Formula; Space group; Case; Functional; Calculated bandgap energy [eV]
YInCu2Te4; P2/m; -; HSE; 0.6
Al₅Nb; Cm, no. 8; -; PBEsol+DMFT; 0.0
CaCu₂GeS₂Te₂; P1, no. 1; -; HSE; 1.6
Th2CF2; P-3m1; -; HSE; 0.0
Ag₄AlMg₅; P4/mmm, no. 123; -; r²SCAN; 0.0
Sr4Hf3O10; Cmce; -; r²SCAN; 4.8
Al₇AuCu₁₆In₈S₃₂; P4̄, no. 81; -; r2SCANh; 0.0
(001) CoMg₄ surface; C2/c, no. 15; film thickness 15.6 Å; r²SCAN; 0.0